Simulation summary

| formula | space group | theory | remark | result |
|---|---|---|---|---|
| Sc₂Zr₃N₄ | P-3m1 | r²SCAN | - | unit cell volume 118.2 Å³; number of formula units Z 1 |
| TaVMoP₃ | P3m1 | r²SCAN | - | unit cell volume 87.03 Å³; number of atoms in the cell 6; volume per atom 14.51 Å³ |
| CoWP₂ | P6₃/mmc | PET-OMat-S (machine-learned potential) | - | unit cell volume 105.9 Å³; number of formula units Z 2 |
| TaWMo4P6 | Pmm2 | PET-MAD-S 1.6 (machine-learned potential) | - | unit cell volume 176.0 Å³; number of formula units Z 1 |
| PtReSe₄ | P2/m | vdW-DF2 | doubtful: it relaxed to a cell whose proportions differ from the given one's by over 8% | unit cell volume (6 atoms) 147.7 Å³; volume per atom 24.61 Å³ |
| CsIF₆ | R-3 | LDA | - | unit cell volume (hexagonal axes) 402.4 Å³; number of formula units Z 3 |
| NaMgAlO₃ | C2/c | MACE-MPA-0 (machine-learned potential) | - | unit cell volume (24 atoms) 287.0 Å³; volume per atom 11.96 Å³ |
| Sr₂Pt₂O₇ | Fd-3m | r²SCAN | - | unit cell volume (Z = 8) 1151 Å³; volume per atom 13.08 Å³ |
| Zr₃Pd₃Al₂Ga | Amm2 | r²SCAN | - | unit cell volume 317.0 Å³; number of formula units Z 2 |
| SrMgTiPt₂ | I-4m2 | PET-OMat-S (machine-learned potential) | - | unit cell volume 214.5 Å³; number of atoms in the cell 10 |
| HfSnGeSi₃N₈ | Pm | MACE-MPA-0 (machine-learned potential) | - | unit cell volume 177.5 Å³; number of formula units Z 1; volume per atom 12.68 Å³ |
| EuY₂Si₃O₁₀ | P-1 | r²SCAN | - | unit cell volume 411.2 Å³; number of atoms in the cell 32 |
| In₄Sb₃Bi | P-43m | HSE06 | - | unit cell volume (8 atoms) 287.3 Å³; volume per atom 35.91 Å³ |
| Cd₅S₂SeTe₂ | R-3m | PBEsol | - | unit cell volume (hexagonal axes) 694.3 Å³; number of formula units Z 3 |
| CsOsTeO₆ | Imma | r2SCAN+rVV10 | - | unit cell volume 526.7 Å³; number of atoms in the cell 36 |
| Ba5Sb3P | Cmc21 | PET-OMAD-S (machine-learned potential) | - | unit cell volume 1359 Å³; number of atoms in the cell 36; volume per atom 37.74 Å³ |
| TiNb₂CN₂ | P-3m1 | MACE-MPA-0 (machine-learned potential) | - | unit cell volume (6 atoms) 63.61 Å³ |
| Mg₁₆PdAl₁₂ | Cm | r²SCAN | - | unit cell volume (58 atoms) 1121 Å³; volume per atom 19.33 Å³ |
| NiSb2Te5 | P3 | r2SCAN+rVV10 | - | unit cell volume 2370 Å³; number of formula units Z 10 |
| BaYAu₂ | P4/mmm | PBEsol | - | unit cell volume (4 atoms) 103.8 Å³ |
| SrBi₂ZrO₆ | R3 | r2SCAN+D3(BJ)-ATM | - | unit cell volume (hexagonal axes) 469.1 Å³; number of formula units Z 3; volume per atom 15.64 Å³ |
| SrMgGa₄ | P6/mmm | r²SCAN | - | unit cell volume 126.8 Å³; number of formula units Z 1 |
| Ti₂CuGe | P4/mmm | LDA | - | unit cell volume (4 atoms) 55.65 Å³; volume per atom 13.91 Å³ |
| Cs₂Cm₂O₅ | C2/m | r²SCAN | - | unit cell volume 1511 Å³; number of atoms in the cell 72 |
| Ba₂SnTe₃ | C2/c | r2SCAN+rVV10 | - | unit cell volume (Z = 4) 963.8 Å³ |
| In | Im-3m | LDA | - | unit cell volume (2 atoms) 49.36 Å³ |
| NiPt2Cu5 | Pbam | r²SCAN | - | unit cell volume (16 atoms) 198.4 Å³ |
| ZnSn(BO3)2 | R-3 | r²SCAN | - | unit cell volume (hexagonal axes) 288.9 Å³; number of formula units Z 3 |
| RaSiO₃ | Pm-3m | r²SCAN | - | unit cell volume 58.25 Å³; number of atoms in the cell 5 |
| PVO₄ | I-4 | PET-OMat-S (machine-learned potential) | - | unit cell volume (Z = 2) 215.8 Å³ |
| Sc₂RuNi | P4/mmm | vdW-DF3-opt2 | - | unit cell volume 63.11 Å³; number of atoms in the cell 4 |
| B1 LaTe | - | PBEsol | - | unit cell volume (Z = 4) 260.9 Å³ |